Simulation summary

γ-silver iodide, conduction-band electrons
functional: HSE06 + spin-orbit coupling
absolute Seebeck coefficient S(T = 900 K) at doping level N = 1e+18 cm⁻³: -441 uV/K
absolute Seebeck coefficient S(T = 900 K) at doping level N = 1e+19 cm⁻³: -249 uV/K
absolute Seebeck coefficient S(T = 900 K) at doping level N = 1e+20 cm⁻³: -94 uV/K

tolovkite (IrSbS) (P2_13, No. 198), p-type conduction
functional: r²SCAN + spin-orbit coupling
absolute Seebeck coefficient S(T = 900 K) at doping level N = 1e+18 cm⁻³: 718 uV/K
absolute Seebeck coefficient S(T = 900 K) at doping level N = 1e+19 cm⁻³: 521 uV/K
absolute Seebeck coefficient S(T = 900 K) at doping level N = 1e+20 cm⁻³: 325 uV/K
absolute Seebeck coefficient S(T = 900 K) at doping level N = 1e+21 cm⁻³: 146 uV/K

Na8CeSi6O18 (R-3m, No. 166), conduction-band electrons
functional: r²SCAN + spin-orbit coupling
remark: The undoped crystal's own electrons and holes change the coefficient by 10 μV/K or more up to 10¹⁸ per cm³ at 900 K, and the second set's often at heavier doping and lower temperature too. Those values hang on the gap, and on giving electrons and holes the same relaxation time. r2SCAN usually makes a gap too narrow. HSE06 gives these bands a gap of 3.84 eV; The electrons are so heavy that they may hop rather than move in bands, which the calculation assumes
absolute Seebeck coefficient S(T = 900 K) at doping level N = 1e+19 cm⁻³: -722 uV/K
absolute Seebeck coefficient S(T = 900 K) at doping level N = 1e+20 cm⁻³: -526 uV/K
absolute Seebeck coefficient S(T = 900 K) at doping level N = 1e+21 cm⁻³: -348 uV/K

pucherite (bismuth vanadate), p-type conduction
functional: r²SCAN + spin-orbit coupling
absolute Seebeck coefficient S(T = 900 K) at doping level N = 1e+18 cm⁻³: 775 uV/K
absolute Seebeck coefficient S(T = 900 K) at doping level N = 1e+19 cm⁻³: 577 uV/K
absolute Seebeck coefficient S(T = 900 K) at doping level N = 1e+20 cm⁻³: 380 uV/K
absolute Seebeck coefficient S(T = 900 K) at doping level N = 1e+21 cm⁻³: 188 uV/K

ordered Ba0.5Ca1.5Si5O3N6 (P1, No. 1), conduction-band electrons
functional: r²SCAN + spin-orbit coupling
absolute Seebeck coefficient S(T = 900 K) at doping level N = 1e+18 cm⁻³: -617 uV/K
absolute Seebeck coefficient S(T = 900 K) at doping level N = 1e+19 cm⁻³: -419 uV/K
absolute Seebeck coefficient S(T = 900 K) at doping level N = 1e+20 cm⁻³: -222 uV/K
absolute Seebeck coefficient S(T = 900 K) at doping level N = 1e+21 cm⁻³: -52 uV/K

MgGe2O5 (P-1, No. 2), p-type conduction
functional: r²SCAN + spin-orbit coupling
absolute Seebeck coefficient S(T = 900 K) at doping level N = 1e+18 cm⁻³: 826 uV/K
absolute Seebeck coefficient S(T = 900 K) at doping level N = 1e+19 cm⁻³: 628 uV/K
absolute Seebeck coefficient S(T = 900 K) at doping level N = 1e+20 cm⁻³: 430 uV/K
absolute Seebeck coefficient S(T = 900 K) at doping level N = 1e+21 cm⁻³: 234 uV/K

Al7BN8 (Cm), electrons
functional: r²SCAN + spin-orbit coupling
absolute Seebeck coefficient S(T = 900 K) at doping level N = 1e+18 cm⁻³: -550 uV/K
absolute Seebeck coefficient S(T = 900 K) at doping level N = 1e+19 cm⁻³: -354 uV/K
absolute Seebeck coefficient S(T = 900 K) at doping level N = 1e+20 cm⁻³: -174 uV/K
absolute Seebeck coefficient S(T = 900 K) at doping level N = 1e+21 cm⁻³: -68 uV/K

Cu2In2Se3S (C2), electrons
functional: r²SCAN + spin-orbit coupling
remark: The undoped crystal's own electrons and holes change the coefficient by 10 μV/K or more up to 10¹⁸ per cm³ at 600 K and up to 10¹⁹ at 900 K, and the second set's often at heavier doping and lower temperature too. Those values hang on the gap, and on giving electrons and holes the same relaxation time. r2SCAN usually makes a gap too narrow. HSE06 gives these bands a gap of 0.85 eV
absolute Seebeck coefficient S(T = 900 K) at doping level N = 1e+18 cm⁻³: -81 uV/K
absolute Seebeck coefficient S(T = 900 K) at doping level N = 1e+19 cm⁻³: -102 uV/K

SbSiTe3 (R-3, No. 148), p-type conduction
functional: HSE06 + spin-orbit coupling
absolute Seebeck coefficient S(T = 900 K) at doping level N = 1e+18 cm⁻³: 242 uV/K
absolute Seebeck coefficient S(T = 900 K) at doping level N = 1e+19 cm⁻³: 414 uV/K
absolute Seebeck coefficient S(T = 900 K) at doping level N = 1e+20 cm⁻³: 231 uV/K
absolute Seebeck coefficient S(T = 900 K) at doping level N = 1e+21 cm⁻³: 78 uV/K

RhAsSe (P2_13, No. 198), conduction-band electrons
functional: HSE06 + spin-orbit coupling
absolute Seebeck coefficient S(T = 900 K) at doping level N = 1e+18 cm⁻³: -796 uV/K
absolute Seebeck coefficient S(T = 900 K) at doping level N = 1e+19 cm⁻³: -605 uV/K
absolute Seebeck coefficient S(T = 900 K) at doping level N = 1e+20 cm⁻³: -408 uV/K
absolute Seebeck coefficient S(T = 900 K) at doping level N = 1e+21 cm⁻³: -219 uV/K

CuAu-ordered InGaP2 (P-4m2), holes
functional: HSE06 + spin-orbit coupling
absolute Seebeck coefficient S(T = 900 K) at doping level N = 1e+18 cm⁻³: 659 uV/K
absolute Seebeck coefficient S(T = 900 K) at doping level N = 1e+19 cm⁻³: 462 uV/K
absolute Seebeck coefficient S(T = 900 K) at doping level N = 1e+20 cm⁻³: 272 uV/K
absolute Seebeck coefficient S(T = 900 K) at doping level N = 1e+21 cm⁻³: 117 uV/K

Al(SO4)F (C2/c), holes
functional: HSE06 + spin-orbit coupling
absolute Seebeck coefficient S(T = 900 K) at doping level N = 1e+18 cm⁻³: 822 uV/K
absolute Seebeck coefficient S(T = 900 K) at doping level N = 1e+19 cm⁻³: 624 uV/K
absolute Seebeck coefficient S(T = 900 K) at doping level N = 1e+20 cm⁻³: 426 uV/K
absolute Seebeck coefficient S(T = 900 K) at doping level N = 1e+21 cm⁻³: 230 uV/K

Ca2Ge3O8 (C2/m, No. 12), conduction-band electrons
functional: r²SCAN + spin-orbit coupling
absolute Seebeck coefficient S(T = 900 K) at doping level N = 1e+18 cm⁻³: -519 uV/K
absolute Seebeck coefficient S(T = 900 K) at doping level N = 1e+19 cm⁻³: -323 uV/K
absolute Seebeck coefficient S(T = 900 K) at doping level N = 1e+20 cm⁻³: -144 uV/K

ordered InSe0.25S0.75 (Pmn2_1, No. 31), p-type conduction
functional: HSE06 + spin-orbit coupling
absolute Seebeck coefficient S(T = 900 K) at doping level N = 1e+18 cm⁻³: 741 uV/K
absolute Seebeck coefficient S(T = 900 K) at doping level N = 1e+19 cm⁻³: 545 uV/K
absolute Seebeck coefficient S(T = 900 K) at doping level N = 1e+20 cm⁻³: 347 uV/K
absolute Seebeck coefficient S(T = 900 K) at doping level N = 1e+21 cm⁻³: 150 uV/K

BaAuSe3 (P2_1/m, No. 11), conduction-band electrons
functional: r²SCAN + spin-orbit coupling
remark: The undoped crystal's own electrons and holes change the coefficient by 10 μV/K or more up to 10²¹ per cm³ at 300 K, up to 10²¹ at 600 K and up to 10²¹ at 900 K, and the second set's often at heavier doping and lower temperature too. Those values, of which some even have their sign reversed, hang on the overlap, and on giving electrons and holes the same relaxation time. r2SCAN can close a real gap. HSE06 gives these bands no gap
absolute Seebeck coefficient S(T = 900 K) at doping level N = 1e+18 cm⁻³: 1 uV/K
absolute Seebeck coefficient S(T = 900 K) at doping level N = 1e+19 cm⁻³: 1 uV/K
absolute Seebeck coefficient S(T = 900 K) at doping level N = 1e+20 cm⁻³: 2 uV/K
absolute Seebeck coefficient S(T = 900 K) at doping level N = 1e+21 cm⁻³: 8 uV/K

Ag2Ta4O11 (R-3c, No. 167), p-type conduction
functional: HSE06 + spin-orbit coupling
absolute Seebeck coefficient S(T = 900 K) at doping level N = 1e+18 cm⁻³: 835 uV/K
absolute Seebeck coefficient S(T = 900 K) at doping level N = 1e+19 cm⁻³: 637 uV/K
absolute Seebeck coefficient S(T = 900 K) at doping level N = 1e+20 cm⁻³: 439 uV/K
absolute Seebeck coefficient S(T = 900 K) at doping level N = 1e+21 cm⁻³: 242 uV/K

Sc4O4Se3 (Amm2, No. 38), conduction-band electrons
functional: HSE06 + spin-orbit coupling
absolute Seebeck coefficient S(T = 900 K) at doping level N = 1e+18 cm⁻³: -626 uV/K
absolute Seebeck coefficient S(T = 900 K) at doping level N = 1e+19 cm⁻³: -429 uV/K
absolute Seebeck coefficient S(T = 900 K) at doping level N = 1e+20 cm⁻³: -232 uV/K
absolute Seebeck coefficient S(T = 900 K) at doping level N = 1e+21 cm⁻³: -62 uV/K

LiAlB14 (Imma, No. 74), p-type conduction
functional: r²SCAN + spin-orbit coupling
absolute Seebeck coefficient S(T = 900 K) at doping level N = 1e+18 cm⁻³: 710 uV/K
absolute Seebeck coefficient S(T = 900 K) at doping level N = 1e+19 cm⁻³: 513 uV/K
absolute Seebeck coefficient S(T = 900 K) at doping level N = 1e+20 cm⁻³: 320 uV/K
absolute Seebeck coefficient S(T = 900 K) at doping level N = 1e+21 cm⁻³: 146 uV/K

LiCa3SbO6 (R-3c), electrons
functional: HSE06 + spin-orbit coupling
absolute Seebeck coefficient S(T = 900 K) at doping level N = 1e+18 cm⁻³: -530 uV/K
absolute Seebeck coefficient S(T = 900 K) at doping level N = 1e+19 cm⁻³: -334 uV/K
absolute Seebeck coefficient S(T = 900 K) at doping level N = 1e+20 cm⁻³: -153 uV/K

Ag2PdF6 (P4_2/mnm, No. 136), conduction-band electrons
functional: HSE06 + spin-orbit coupling
absolute Seebeck coefficient S(T = 900 K) at doping level N = 1e+18 cm⁻³: -747 uV/K
absolute Seebeck coefficient S(T = 900 K) at doping level N = 1e+19 cm⁻³: -548 uV/K
absolute Seebeck coefficient S(T = 900 K) at doping level N = 1e+20 cm⁻³: -350 uV/K
absolute Seebeck coefficient S(T = 900 K) at doping level N = 1e+21 cm⁻³: -158 uV/K

paracelsian (barium aluminosilicate), conduction-band electrons
functional: r²SCAN + spin-orbit coupling
absolute Seebeck coefficient S(T = 900 K) at doping level N = 1e+18 cm⁻³: -542 uV/K
absolute Seebeck coefficient S(T = 900 K) at doping level N = 1e+19 cm⁻³: -345 uV/K
absolute Seebeck coefficient S(T = 900 K) at doping level N = 1e+20 cm⁻³: -163 uV/K

silver hexafluorogermanate (P2_1/c, No. 14), p-type conduction
functional: HSE06 + spin-orbit coupling
remark: The holes are so heavy that they may hop rather than move in bands, which the calculation assumes
absolute Seebeck coefficient S(T = 900 K) at doping level N = 1e+18 cm⁻³: 897 uV/K
absolute Seebeck coefficient S(T = 900 K) at doping level N = 1e+19 cm⁻³: 698 uV/K
absolute Seebeck coefficient S(T = 900 K) at doping level N = 1e+20 cm⁻³: 500 uV/K
absolute Seebeck coefficient S(T = 900 K) at doping level N = 1e+21 cm⁻³: 300 uV/K

CdCl2-type cadmium bromide, conduction-band electrons
functional: r²SCAN + spin-orbit coupling
absolute Seebeck coefficient S(T = 900 K) at doping level N = 1e+18 cm⁻³: -485 uV/K
absolute Seebeck coefficient S(T = 900 K) at doping level N = 1e+19 cm⁻³: -290 uV/K
absolute Seebeck coefficient S(T = 900 K) at doping level N = 1e+20 cm⁻³: -129 uV/K

MgAl2Cl8 (C2/c), holes
functional: HSE06 + spin-orbit coupling
remark: The holes are so heavy that they may hop rather than move in bands, which the calculation assumes
absolute Seebeck coefficient S(T = 900 K) at doping level N = 1e+18 cm⁻³: 837 uV/K
absolute Seebeck coefficient S(T = 900 K) at doping level N = 1e+19 cm⁻³: 638 uV/K
absolute Seebeck coefficient S(T = 900 K) at doping level N = 1e+20 cm⁻³: 440 uV/K
absolute Seebeck coefficient S(T = 900 K) at doping level N = 1e+21 cm⁻³: 241 uV/K